DFT results

Within PBE+U, Ba4Sc2Co2O9 [Fmmm] is found to have a magnetic moment of 0.00 μB/formula unit.

Within r2SCAN+D4, SbSiTe3 [R-3] is found to have a magnetic moment of 0.00 μB/formula unit.

Within r2SCAN, TiNb2Pb [P42/mmc] (remark: another spin order may be lower) is found to have a magnetic moment of 1.32 μB/formula unit.

Within HSE06+D3, Y2ZrGeSe6 [P-1] is found to have a magnetic moment of 0.00 μB/formula unit.

Within PBEsol, HfTaHgC [R3m] is found to have a magnetic moment of 0.00 μB/formula unit.

Within r2SCAN, scandium pyrosilicate (Sc2Si2O7) [P21/c] is found to have a magnetic moment of 0.00 μB/formula unit.

V5B12 [P6/mmm] was studied in r2SCAN, where its magnetic moment equals 0.00 μB/formula unit.

Within r2SCAN+D3(BJ), NbV2Se4Te2 [P3m1] (remark: another spin order may be lower) is found to have a magnetic moment of 1.14 μB/formula unit.

SrCr2BiO6 [R3] was studied in PBE+U (remark: another spin order may be lower), where its magnetic moment equals 5.0 μB/formula unit.

L12 FePd3 [Pm-3m] was studied in r2SCAN-L, where its magnetic moment equals 4.30 μB/formula unit.

Within r2SCANh, LuInO3 [Ibca] is found to have a magnetic moment of 0.00 μB/formula unit.

NaNi2O3 [P-3m1] was studied in r2SCAN (remark: the magnetic order is undecided), where its magnetic moment equals 3.0 μB/formula unit.